Simulation summary

crystal	symmetry	method	result
cesium plutonium chloride (Cs$_2$Pu$_2$Cl$_7$)	Cmmm	r²SCAN+U	band center ε_3p − E$_F$ of occupied Cl states -4.98 eV
C$_2$S$_3$SeY$_6$	C2/m	DFT-r2SCAN	band center ε_3p − E$_F$ of occupied S states -4.79 eV
sodium neptunium titanium sulfide (Na$_3$NpTi$_2$S$_6$)	C2/m	DFT-r2SCAN	band center ε_3p − E$_F$ of occupied S states -3.81 eV
AgInSe2	R-3m	DFT-r2SCAN	band center ε_4p − E$_F$ of occupied Se states -2.72 eV